crystal, symmetry, measured, theory, remark, result
monoclinic Ga₄SiO₈, "C2/m, monoclinic", -, r2SCAN meta-GGA, -, "κL along a at 300 K (BTE, r2SCAN) 7.60 W/mK; κL along b at 300 K (r2SCAN, phonon BTE) 16.29 W/mK; c-axis lattice thermal conductivity at 300 K from the Boltzmann transport equation with r2SCAN 9.79 W/mK; phonon mean free path at which the normalized cumulative κL reaches 0.5 (BTE with r2SCAN, T = 300 K) 37.4 nm; average LTC at 300 K excluding isotope scattering, from r2SCAN Boltzmann transport calculations 11.43 W/mK; four-phonon scattering fraction for heat-carrying modes at 300 K from the Boltzmann transport equation with r2SCAN 5.5 %"
monoclinic SrSbBr, "P2₁/m, monoclinic", -, r2SCAN+rVV10, "without scattering by electrons; metallic, and in good metals electrons carry most of the heat; the lattice part leaves out scattering by electrons, so may be too high", "κL along a at 300 K (BTE, r2SCAN) 2.65 W/mK; κL along b at 300 K (r2SCAN, phonon BTE) 2.87 W/mK; c-axis lattice thermal conductivity at 300 K from the Boltzmann transport equation with r2SCAN 1.59 W/mK; average LTC at 300 K excluding isotope scattering, from r2SCAN Boltzmann transport calculations 2.39 W/mK; LTC in the direction of easiest heat flow at 300 K from the phonon Boltzmann equation at the r2SCAN level 2.87 W/mK"
CaHf4N6, Cmcm, -, r2SCAN meta-GGA, -, "κL along a at 300 K (BTE, r2SCAN) 23.09 W/mK; κL along b at 300 K (r2SCAN, phonon BTE) 10.27 W/mK; c-axis lattice thermal conductivity at 300 K from the Boltzmann transport equation with r2SCAN 6.86 W/mK; phonon mean free path at which the normalized cumulative κL reaches 0.5 (BTE with r2SCAN, T = 300 K) 32.9 nm; average LTC at 300 K excluding isotope scattering, from r2SCAN Boltzmann transport calculations 13.59 W/mK; four-phonon scattering fraction for heat-carrying modes at 300 K from the Boltzmann transport equation with r2SCAN 5.8 %"
tetragonal AgGaTe₂ (silver gallium ditelluride), "I4̄2d, tetragonal", "thermal conductivity 1 W/(m K) (chalcopyrite, 300 K)", r2SCAN+rVV10, -, "κL along a at 300 K (BTE, r2SCAN) 1.59 W/mK; κL along b at 300 K (r2SCAN, phonon BTE) 1.59 W/mK; c-axis lattice thermal conductivity at 300 K from the Boltzmann transport equation with r2SCAN 1.53 W/mK; phonon mean free path at which the normalized cumulative κL reaches 0.5 (BTE with r2SCAN, T = 300 K) 42.9 nm; average LTC at 300 K excluding isotope scattering, from r2SCAN Boltzmann transport calculations 1.58 W/mK; four-phonon scattering fraction for heat-carrying modes at 300 K from the Boltzmann transport equation with r2SCAN 27.0 %"
cubic MgSc₂Te₄, "Fd3̄m, cubic", -, r2SCAN meta-GGA, -, "κL along a at 300 K (BTE, r2SCAN) 4.05 W/mK; κL along b at 300 K (r2SCAN, phonon BTE) 4.05 W/mK; c-axis lattice thermal conductivity at 300 K from the Boltzmann transport equation with r2SCAN 4.05 W/mK; phonon mean free path at which the normalized cumulative κL reaches 0.5 (BTE with r2SCAN, T = 300 K) 92.9 nm; average LTC at 300 K excluding isotope scattering, from r2SCAN Boltzmann transport calculations 4.13 W/mK; four-phonon scattering fraction for heat-carrying modes at 300 K from the Boltzmann transport equation with r2SCAN 11.5 %"
rhombohedral Al4C3, R-3m, -, r2SCAN meta-GGA, -, "κL along a at 300 K (BTE, r2SCAN) 28.51 W/mK; κL along b at 300 K (r2SCAN, phonon BTE) 28.51 W/mK; c-axis lattice thermal conductivity at 300 K from the Boltzmann transport equation with r2SCAN 28.24 W/mK; phonon mean free path at which the normalized cumulative κL reaches 0.5 (BTE with r2SCAN, T = 300 K) 53.8 nm; average LTC at 300 K excluding isotope scattering, from r2SCAN Boltzmann transport calculations 28.47 W/mK; four-phonon scattering fraction for heat-carrying modes at 300 K from the Boltzmann transport equation with r2SCAN 4.1 %"
tetragonal LaCdAsO, "P4/nmm, tetragonal", -, r2SCAN meta-GGA, -, "κL along a at 300 K (BTE, r2SCAN) 4.52 W/mK; κL along b at 300 K (r2SCAN, phonon BTE) 4.52 W/mK; c-axis lattice thermal conductivity at 300 K from the Boltzmann transport equation with r2SCAN 2.19 W/mK; phonon mean free path at which the normalized cumulative κL reaches 0.5 (BTE with r2SCAN, T = 300 K) 19.6 nm; average LTC at 300 K excluding isotope scattering, from r2SCAN Boltzmann transport calculations 3.76 W/mK; four-phonon scattering fraction for heat-carrying modes at 300 K from the Boltzmann transport equation with r2SCAN 7.2 %"